According to HSE06+D3, ICl3 in P-1 (under 4 GPa) has a longest I bond length in the first coordination shell of 2.341 Å and a relative volume change of -24.28 %.